DFT results

interface between RuAl(110) and δ-MoN-structured MoN(0001); r2SCAN+rVV10 (remark: this method failed its lab check); work of separation 3.42 J m⁻²; interfacial work of adhesion (bounded above by 2γ of the metal) 3.42 J m⁻²; contact angle θ 75 deg
I4/m CsAgO(110) on P63mc GaN(11-20); r2SCAN+rVV10; work of separation 0.59 J m⁻²; shortest nearest-neighbour distance across the interface 1.90 angstrom; dipole-induced potential shift at the interface -2.27 eV
Pnma SrCO3(100) on Pnma NdBO3(100), fit 2; r2SCAN+rVV10; work of separation 1.93 J m⁻²; shortest nearest-neighbour distance across the interface 2.49 angstrom; dipole-induced potential shift at the interface -0.117 eV
tetragonal Cu2ZnGeSe4(001) with a cubic ThN(100) overlayer; r2SCAN+rVV10 (remark: this method failed a lab check: work of separation); work of separation 1.94 J m⁻²
face-centered cubic Au(100) with a MAX-phase Zr2InN(0001) overlayer, coincidence cell 4; r2SCAN+rVV10; work of separation 4.44 J m⁻²; shortest nearest-neighbour distance across the interface 2.73 angstrom; ΔΦ (Zr2InN relative to Au) -0.539 eV
tetragonal Zr3GeO8(001) with a K2NiF4-type Ba2ZrS4(001) overlayer; r2SCAN+rVV10; work of separation 0.90 J m⁻²; shortest nearest-neighbour distance across the interface 2.75 angstrom; dipole-induced potential shift at the interface -1.41 eV
tetragonal AlGaAs2(100) [zincblende (110)] with a zinc-blende BN(110) overlayer, coincidence cell 2; r2SCAN+rVV10; work of separation 0.242 J m⁻²; shortest nearest-neighbour distance across the interface 3.18 angstrom; dipole-induced potential shift at the interface -0.0303 eV
cubic CdTe(100) with a rhombohedral PdCoO2(01-12) overlayer; r2SCAN+rVV10 (remark: this method failed a lab check: work of separation); work of separation 0.999 J m⁻²
tetragonal Ta2Ni(110) with a body-centered cubic Mo(110) overlayer; r2SCAN+rVV10; work of separation 5.33 J m⁻²; shortest nearest-neighbour distance across the interface 2.52 angstrom; ΔΦ (Mo relative to Ta2Ni) 0.782 eV
Fm-3m Pt(110) on Pm-3n V3Ge(110); r2SCAN+rVV10; work of separation 7.18 J m⁻²; shortest nearest-neighbour distance across the interface 2.39 angstrom; ΔΦ (Pt relative to V3Ge) 1.66 eV
interface between Os(0001) and rutile-structured SnO2(101); r2SCAN+rVV10 (remark: this method failed a lab check: a work of adhesion's change between two substrates); work of separation 2.40 J m⁻²; interfacial work of adhesion (bounded above by 2γ of the metal) 2.40 J m⁻²; contact angle θ 110 deg
tetragonal SmSF(001) with a cubic CsPbCl3(100) overlayer; r2SCAN+rVV10; work of separation 0.518 J m⁻²; shortest nearest-neighbour distance across the interface 2.72 angstrom; dipole-induced potential shift at the interface -1.84 eV
cubic RuTe2(110) with a NaCl-type NaI(110) overlayer, coincidence cell 2; r2SCAN+rVV10; work of separation 0.530 J m⁻²; shortest nearest-neighbour distance across the interface 2.80 angstrom; dipole-induced potential shift at the interface -0.853 eV
Pn-3m Cu2O(110) on I4/mmm Ba3In2O6(001); r2SCAN+rVV10; work of separation 1.55 J m⁻²; shortest nearest-neighbour distance across the interface 1.78 angstrom; dipole-induced potential shift at the interface 1.44 eV
interface between Pd(001) and Sr-terminated orthorhombic perovskite-structured SrSnO3(010); r2SCAN+rVV10 (remark: this method failed a lab check: a work of adhesion's change between two substrates); work of separation 1.14 J m⁻²; interfacial work of adhesion (bounded above by 2γ of the metal) 1.14 J m⁻²; contact angle θ 117 deg
rhombohedral SnSb2Te4(0001) with a tetragonal RbN3(100) overlayer; r2SCAN+rVV10; work of separation 0.215 J m⁻²; shortest nearest-neighbour distance across the interface 3.42 angstrom; dipole-induced potential shift at the interface -0.317 eV
orthorhombic OsAs2(010) with a hexagonal Nb5N6(0001) overlayer; r2SCAN+rVV10 (remark: this method failed a lab check: work of separation); work of separation 1.93 J m⁻²
distorted antiperovskite Ca3AsN(100) with a cubic PbTe(110) overlayer; r2SCAN+rVV10; work of separation 1.08 J m⁻²; shortest nearest-neighbour distance across the interface 2.92 angstrom
cubic BAs(110) with a hexagonal Si3N4(10-10) overlayer; r2SCAN+rVV10; work of separation 1.49 J m⁻²; shortest nearest-neighbour distance across the interface 1.42 angstrom; dipole-induced potential shift at the interface 0.14 eV
R-3m MgAl2Se4(0001) on P63/mmc K3Sb(0001); r2SCAN+rVV10; work of separation 0.225 J m⁻²; shortest nearest-neighbour distance across the interface 3.46 angstrom
P6/mmm YGa2(10-11) on Pm-3m ScPt3(110); r2SCAN+rVV10; work of separation 4.04 J m⁻²; shortest nearest-neighbour distance across the interface 2.41 angstrom; ΔΦ (YGa2 relative to ScPt3) -0.696 eV
interface between Pt(001) and B-terminated rhenium diboride-structured ReB2(0001); r2SCAN+rVV10; work of separation 3.57 J m⁻²; interfacial work of adhesion (bounded above by 2γ of the metal) 3.57 J m⁻²; contact angle θ 65 deg; equilibrium interface separation d_eq 0.75 angstrom
Na(110) on TaSi2(0001) (C40 structure); r2SCAN+rVV10; work of separation 1.09 J m⁻²; interfacial work of adhesion (bounded above by 2γ of the metal) 0.53 J m⁻²; contact angle θ 0 deg; equilibrium interface separation d_eq 2.58 angstrom
TiO2(110) (P42/mnm) with a hexagonal ScAl3C3(0001) overlayer; r2SCAN+rVV10; work of separation 1.84 J m⁻²; shortest nearest-neighbour distance across the interface 2.26 angstrom
rhombohedral ScBO3(10-14) with a L12 TmIn3(100) overlayer; r2SCAN+rVV10 (remark: this method failed a lab check: work of separation); work of separation 1.23 J m⁻²
tetragonal BaZrN2(001) with a face-centered cubic Pd(100) overlayer; r2SCAN+rVV10 (remark: this method failed a lab check: work of separation); work of separation 1.77 J m⁻²
cubic CaO(100) with a tetragonal Ca4Sb2O(001) overlayer; r2SCAN+rVV10; work of separation 0.804 J m⁻²; shortest nearest-neighbour distance across the interface 2.37 angstrom; dipole-induced potential shift at the interface 1.58 eV
interface between Ag(111) and SiO2(100) (rutile type); r2SCAN+rVV10 (remark: this method failed a lab check: a work of adhesion's change between two substrates); work of separation 0.37 J m⁻²; interfacial work of adhesion (bounded above by 2γ of the metal) 0.37 J m⁻²; contact angle θ 134 deg; vs experiment: Ag on SiO2: work of adhesion 0.174 J/m² (1373 K, liquid metal, in He-5%H2, sessile drop)
scheelite HfGeO4(112) with a rhombohedral MoB2(01-12) overlayer; r2SCAN+rVV10 (remark: this method failed a lab check: work of separation); work of separation 2.54 J m⁻²
TiSi2(111) (Fddd) with an orthorhombic ScGe(010) overlayer; r2SCAN+rVV10; work of separation 1.84 J m⁻²; shortest nearest-neighbour distance across the interface 2.42 angstrom; ΔΦ (ScGe relative to TiSi2) -1.70 eV
fcc Co(111) with a monoclinic Co2Al9(001) overlayer; r2SCAN+rVV10; work of separation 3.78 J m⁻²; shortest nearest-neighbour distance across the interface 2.26 angstrom; ΔΦ (Co2Al9 relative to Co) -0.973 eV
hexagonal InN(10-10) with a tetragonal ZrAl3(001) overlayer; r2SCAN+rVV10 (remark: this method failed a lab check: work of separation); work of separation 2.46 J m⁻²